CaAu2 (space group #191) by OFR2 → unit cell volume (Z = 1) 65.60 Å³
Sc5SeS4 (space group #71) by LDA → cell volume V 340.6 Å³, number of formula units Z 2
NbIrGe (space group #187) by PBEsol → cell volume 45.54 Å³, number of atoms in the cell 3, volume per atom 15.18 Å³
BaWO3 (space group #221) by r2SCAN+rVV10 → unit cell volume (Z = 1) 65.45 Å³, volume per atom 13.09 Å³